According to r2SCAN meta-GGA, MoMnN2 (P63/mmc, no. 194) has an elastic stiffness C11 of 512 GPa, an elastic stiffness C12 of 182 GPa, an elastic stiffness C13 of 129 GPa, an elastic stiffness C33 of 451 GPa and an elastic stiffness C44 of 93.8 GPa.
At the r2SCAN meta-GGA level, Y3PtAl3Si2 (P-62m) shows a Re εr at 633 nm wavelength of 8.8 and an imaginary part of the relative permittivity at 633 nm of 21.
At the ensemble Monte Carlo (on r2SCAN's valleys corrected by HSE06) level, HgCd2SeS2 (Imm2) (bands: hse06, direction: fastest, kelvin: 300, field: 100, length: 50) shows an electron peak velocity v_peak of 2.00 10⁷ cm/s, a field E at which electron vd reaches 90% of v_max of 24 kV/cm, an average electron velocity over the first 50 nm at 100 kV/cm of 3.57 10⁷ cm/s and a μe along the field (Monte Carlo) of 860 cm²/Vs.
At the r2SCAN+rVV10 level, Ga15PtGe4Sb8Te4 (Cm, no. 8) shows a D_calc of 5.77 g cm⁻³, a formation energy ΔEcp relative to the most competing phases of 84 meV per atom, a cohesive energy Ec of 3.32 eV per atom and a Fermi-level density of states of 0.08 per eV per atom.
At the r2SCAN+rVV10 level, PuYI6 (C2, no. 5) shows a site-projected magnetic moment of Pu of 4.92 μB.
At the r2SCAN+rVV10 level, a random alloy of Mo0.85Zr0.15S2 (R3m) shows an E_form of -1.0 eV per atom.
According to r2SCAN+U+rVV10, Sn5Mn3Cl16 (P1, no. 1) has a maximum local spin magnetic moment μ_spin within a sphere of 4.49 μB.
In the lab, AgCu4Dy (F-43m) shows a saturation moment per atom of 1.47 μB (AuBe5 type, polycrystal, 4.2 K, extrapolated to infinite field, Faraday magnetization). At the r2SCAN meta-GGA level, AgCu4Dy (F-43m, no. 216) (remark: 4f moments left out) shows a net magnetic moment μ of 0.0 μB per atom.